{"compound": "Al3Co2La", "space_group": "Cmcm, orthorhombic", "method": "r²SCAN", "unit-cell volume (Z = 4) [Å³]": 407.8, "volume per atom [Å³]": 16.99}
{"compound": "Hg2GeTe4", "space_group": "I-4, tetragonal", "method": "r2SCAN+rVV10", "cell volume V (Z = 2) [Å³]": 455.8}